Computed values

r2SCAN run on orthorhombic Y5In3 in Cmmm finished: average partial charge on yttrium by Bader partitioning = 1.20 e, average partial charge on indium by Bader partitioning = -1.99 e
r2SCAN+rVV10 run on RbUH2Br8 in P-1 finished: average partial charge on rubidium by Bader partitioning = 0.88 e, average partial charge on uranium by Bader partitioning = 2.26 e, average partial charge on hydrogen by Bader partitioning = 0.19 e, average partial charge on bromine by Bader partitioning = -0.44 e
r2SCAN+rVV10 run on rhombohedral NaTlBa2Br6 in R3 finished: average partial charge on sodium by Bader partitioning = 0.88 e, average partial charge on thallium by Bader partitioning = 0.67 e, average partial charge on barium by Bader partitioning = 1.58 e, average partial charge on bromine by Bader partitioning = -0.78 e
r2SCAN run on rhombohedral K4YAc3O8 in R-3m finished: average partial charge on potassium by Bader partitioning = 0.81 e, average partial charge on yttrium by Bader partitioning = 2.18 e, average partial charge on actinium by Bader partitioning = 2.16 e, average partial charge on oxygen by Bader partitioning = -1.49 e
r2SCAN+U+rVV10 run on Rb3Cr2Br9 in P63/mmc finished: average partial charge on rubidium by Bader partitioning = 0.87 e, average partial charge on chromium by Bader partitioning = 1.47 e, average partial charge on bromine by Bader partitioning = -0.62 e
r2SCAN run on tetragonal BaSrZrO4 in I4mm finished: average partial charge on barium by Bader partitioning = 1.53 e, average partial charge on strontium by Bader partitioning = 1.61 e, average partial charge on zirconium by Bader partitioning = 2.62 e, average partial charge on oxygen by Bader partitioning = -1.44 e
r2SCAN run on tetragonal LaYPd4Si4 in P4/mmm finished: average partial charge on lanthanum by Bader partitioning = 1.57 e, average partial charge on yttrium by Bader partitioning = 1.80 e, average partial charge on palladium by Bader partitioning = -0.81 e, average partial charge on silicon by Bader partitioning = -0.03 e
r2SCAN run on Mg8Pd2In in C2/m finished: average partial charge on magnesium by Bader partitioning = 1.41 e, average partial charge on palladium by Bader partitioning = -4.11 e, average partial charge on indium by Bader partitioning = -3.03 e
r2SCAN run on orthorhombic MgNiGa4 in Cmcm finished: average partial charge on magnesium by Bader partitioning = 1.60 e, average partial charge on nickel by Bader partitioning = -0.94 e, average partial charge on gallium by Bader partitioning = -0.16 e
r2SCAN run on Mn2GaV2Se8 in Imm2 finished: average partial charge on manganese by Bader partitioning = 1.18 e, average partial charge on gallium by Bader partitioning = 1.08 e, average partial charge on vanadium by Bader partitioning = 1.39 e, average partial charge on selenium by Bader partitioning = -0.78 e
r2SCAN+U run on tetragonal NiNb2O6 (nickel niobate) in P42/mnm finished: average partial charge on nickel by Bader partitioning = 1.40 e, average partial charge on niobium by Bader partitioning = 2.91 e, average partial charge on oxygen by Bader partitioning = -1.20 e
r2SCAN run on orthorhombic Gd2Rh5B4 in Fmmm finished: average partial charge on gadolinium by Bader partitioning = 1.63 e, average partial charge on rhodium by Bader partitioning = -0.55 e, average partial charge on boron by Bader partitioning = -0.14 e